{"formula": "Be3 Hg2 S6 Zn1", "sg": "P3m1", "xc": "GGA-PBEsol", "cell volume V (12 atoms) [Å³]": 219.5, "volume per atom [Å³]": 18.29}
{"formula": "Ag1 Mn2 Pt1", "sg": "F222", "xc": "r²SCAN", "cell volume V (16 atoms) [Å³]": 251.4, "volume per atom [Å³]": 15.72}
{"formula": "Sc3Ir2Ag3", "sg": "P-62m", "xc": "r²SCAN", "cell volume V [Å³]": 146.9, "number of formula units Z": 1}
{"formula": "Cu2 Sn2 Y1", "sg": "P4/nmm", "xc": "r²SCAN", "cell volume V (Z = 2) [Å³]": 202.5}